At the MACE-MPA-0 (machine-learned potential) level, zinc blende Sn0.5Ge0.5 shows a unit cell volume of 227.8 Å³ and a number of atoms in the cell of 8.